First-principles data

PBE0 gives Sr4Hf3TiO12 (#2) a net magnetic moment of 0.00 μB/formula unit.

DFT (PBEsol) predicts that Cu26Pb (#225) has a net moment of 0.00 μB/formula unit.

r2SCAN meta-GGA gives TiCoH6 (R-3m) a total magnetic moment of 1.00 μB/formula unit.

r2SCAN meta-GGA predicts that Pt6CdZn3 (#11) has a magnetic moment per formula unit of 0.00 μB.

PBEsol+SOC gives FeCo2PtNi4 (#47) (remark: another spin order may be lower) a magnetic moment of 8.98 μB/formula unit.

r2SCAN meta-GGA gives Sc5Si4 (#92) a total magnetic moment per formula unit of 0.00 μB.

r2SCAN meta-GGA gives Hf2TaNiH4 (#123) a total magnetic moment of 0.00 μB per formula unit.

r2SCAN+rVV10 predicts that MnHfH6 (#166) (remark: another spin order may be lower) has a net moment m per formula unit of 1.00 Bohr magnetons.

r2SCAN meta-GGA predicts that Lu2Cr2WO12 (#70) has a total spin moment of 0.00 μB per formula unit.

r2SCAN+rVV10 gives MnBr2F8 (#2) a magnetic moment of 5.00 μB per formula unit.

r2SCAN meta-GGA predicts that Cu4Be (#87) has a magnetic moment per formula unit of 0.00 μB.

r2SCAN meta-GGA predicts that MnSbO3 (#12) (remark: another spin order may be lower) has a total magnetic moment of 4.0 μB per formula unit.

DFT (PBE) predicts that K3LuCl6 (#167) has a total magnetic moment of 0.00 μB/formula unit.

r2SCAN meta-GGA predicts that ReOs2GaGe4 (P-4n2) has a magnetic moment of 0.00 μB/formula unit.

r2SCAN meta-GGA gives Mn3B4 (#71) a magnetic moment of 7.03 μB/formula unit.

HSE06 hybrid DFT gives SnGeO4 (#109) a magnetic moment of 0.00 μB per formula unit.

r2SCAN meta-GGA gives CaMo2Al4 (I4/mmm) a total spin moment of 0.00 μB/formula unit.

r2SCAN meta-GGA predicts that TaO2F (P4/mmm) has a net moment m per formula unit of 0.00 Bohr magnetons.

r2SCAN meta-GGA predicts that Y6CoO12 (#148) (remark: another spin order may be lower) has a magnetic moment of 3.00 μB per formula unit.

r2SCAN meta-GGA gives FeZn3 (P4/mmm) a magnetic moment of 2.6 μB/formula unit.

r2SCAN meta-GGA predicts that MgNb2Si2 (#127) has a total magnetic moment of 0.00 μB per formula unit.

r2SCAN meta-GGA predicts that TiCrAl6 (P4/mmm) has a magnetic moment of 2.26 μB per formula unit.

r2SCAN meta-GGA predicts that CoPdGe2 (#26) has a magnetic moment of 0.00 μB/formula unit.

TASK predicts that Fe4Ga3Si (#229) (remark: another spin order may be lower) has a total moment μ_tot of 8.67 μB per formula unit.